With r²SCAN, we obtain for TaAuAl<sub>2</sub> (space group P4/mmm, #123) a shear modulus of 75.5 GPa, an E of 196 GPa, a Poisson's ratio ν of 0.30, a mass per unit volume of 11.2 g/cc, a bulk modulus of elasticity of 162 GPa and a universal anisotropy factor A<sub>U</sub> of 0.20.
Calculations on YMgCu10 (space group R3m) with r²SCAN yield a shear modulus of 44 GPa and an E of 119 GPa.
With r²SCAN, we obtain for TiV<sub>2</sub>S<sub>4</sub> (space group C2/m, #12) a shear modulus of 51.4 GPa, an E of 129 GPa, a Poisson's ratio ν of 0.25, a mass per unit volume of 3.86 g/cc, a bulk modulus of elasticity of 84.4 GPa and a universal anisotropy factor A<sub>U</sub> of 0.64.
Calculations on Mg2NiSn2 (space group C2/m) with r²SCAN yield a shear modulus of 14.6 GPa, an E of 40.3 GPa, a Poisson's ratio ν of 0.38, a mass per unit volume of 5.53 g/cc, a bulk modulus of elasticity of 55.6 GPa and a universal anisotropy factor A<sub>U</sub> of 6.5.
Calculations on LaSc5Ag4 (space group P4/mmm) with r²SCAN yield a shear modulus of 31.7 GPa, an E of 81.8 GPa, a Poisson's ratio ν of 0.29, a mass per unit volume of 5.97 g/cc, a bulk modulus of elasticity of 65.3 GPa and a universal anisotropy factor A<sub>U</sub> of 0.39.
Calculations on ordered Ta<sub>0.25</sub>Nb<sub>0.75</sub>V<sub>2</sub> (space group P3m1, #156) with r²SCAN yield a shear modulus of 46.3 GPa, an E of 129 GPa, a Poisson's ratio ν of 0.39, a mass per unit volume of 7.98 g/cc, a bulk modulus of elasticity of 200 GPa and a universal anisotropy factor A<sub>U</sub> of 0.07.
Calculations on BaMnF6 (space group R-3m) with r2SCAN+U yield a shear modulus of 27 GPa and an E of 71 GPa.
Calculations on Ba<sub>3</sub>Al<sub>5</sub> (space group P6<sub>3</sub>/mmc, #194) with r²SCAN yield a shear modulus of 19 GPa and an E of 48 GPa.
Calculations on YSc<sub>2</sub>Ga<sub>9</sub> (space group P4/mmm, #123) with r²SCAN yield a shear modulus of 41.3 GPa, an E of 106 GPa, a Poisson's ratio ν of 0.28, a mass per unit volume of 6.32 g/cc, a bulk modulus of elasticity of 79.0 GPa and a universal anisotropy factor A<sub>U</sub> of 0.04.
Calculations on skutterudite cobalt triarsenide (space group Im-3, #204) with r²SCAN yield a shear modulus of 97 GPa and an E of 231 GPa.
With r²SCAN, we obtain for Sr<sub>2</sub>MoO<sub>5</sub> (space group P1, #1) a shear modulus of 30.5 GPa, an E of 77.8 GPa, a Poisson's ratio ν of 0.28, a mass per unit volume of 4.44 g/cc, a bulk modulus of elasticity of 56.7 GPa and a universal anisotropy factor A<sub>U</sub> of 0.75.
With r²SCAN, we obtain for SrMgCu2 (space group R-3m) a shear modulus of 17.7 GPa, an E of 46.8 GPa, a Poisson's ratio ν of 0.32, a mass per unit volume of 4.33 g/cc, a bulk modulus of elasticity of 41.1 GPa and a universal anisotropy factor A<sub>U</sub> of 0.55.
With r²SCAN, we obtain for ErIrSi (space group Pnma, #62) a shear modulus of 85.4 GPa, an E of 218 GPa, a Poisson's ratio ν of 0.28, a mass per unit volume of 12.3 g/cc, a bulk modulus of elasticity of 162 GPa and a universal anisotropy factor A<sub>U</sub> of 0.49.
Calculations on ordered CdSnSb<sub>1.5</sub>P<sub>0.5</sub> (space group C2, #5) with r2SCAN+rVV10 yield a shear modulus of 22 GPa and an E of 58 GPa.
Calculations on BaSr2 (space group Immm) with r²SCAN yield a shear modulus of 5.4 GPa, an E of 13.8 GPa, a Poisson's ratio ν of 0.28, a mass per unit volume of 2.87 g/cc, a bulk modulus of elasticity of 10.3 GPa and a universal anisotropy factor A<sub>U</sub> of 6.1.
With r2SCAN+rVV10, we obtain for gamma-Na2BeF4 (space group Pnma) a shear modulus of 23 GPa and an E of 59 GPa.
With r²SCAN, we obtain for V<sub>4</sub>GaC<sub>2</sub> (space group Cmcm, #63) a shear modulus of 118 GPa, an E of 301 GPa, a Poisson's ratio ν of 0.27, a mass per unit volume of 6.31 g/cc, a bulk modulus of elasticity of 217 GPa and a universal anisotropy factor A<sub>U</sub> of 0.65.
Calculations on Ti<sub>2</sub>VAlC (space group P4/mmm, #123) with r²SCAN yield a shear modulus of 108 GPa, an E of 266 GPa, a Poisson's ratio ν of 0.23, a mass per unit volume of 4.43 g/cc, a bulk modulus of elasticity of 165 GPa and a universal anisotropy factor A<sub>U</sub> of 0.15.
Calculations on Sc<sub>2</sub>Cu<sub>3</sub>Zn (space group P6<sub>3</sub>/mmc, #194) with r²SCAN yield a shear modulus of 48.4 GPa, an E of 127 GPa, a Poisson's ratio ν of 0.31, a mass per unit volume of 6.33 g/cc, a bulk modulus of elasticity of 110 GPa and a universal anisotropy factor A<sub>U</sub> of 0.18.
With r2SCAN+U, we obtain for Ba<sub>2</sub>CrZrO<sub>6</sub> (space group I4/mmm, #139) a shear modulus of 107 GPa, an E of 266 GPa, a Poisson's ratio ν of 0.24, a mass per unit volume of 6.40 g/cc, a bulk modulus of elasticity of 170 GPa and a universal anisotropy factor A<sub>U</sub> of 0.01.
Calculations on Y<sub>4</sub>BiS<sub>2</sub> (space group Cmcm, #63) with r2SCAN+rVV10 yield a shear modulus of 40 GPa and an E of 104 GPa.
Calculations on LaNiCu2Ga (space group Imm2) with r²SCAN yield a shear modulus of 17.4 GPa, an E of 49.3 GPa, a Poisson's ratio ν of 0.42, a mass per unit volume of 7.64 g/cc, a bulk modulus of elasticity of 97.8 GPa and a universal anisotropy factor A<sub>U</sub> of 8.6.
With r²SCAN, we obtain for Li<sub>2</sub>Ga<sub>2</sub>TiGeO<sub>8</sub> (space group R3, #146) a shear modulus of 32 GPa and an E of 85 GPa.
Calculations on ordered Ga<sub>0.25</sub>Al<sub>0.75</sub>N (space group P-43m, #215) with r²SCAN yield a shear modulus of 126 GPa and an E of 315 GPa.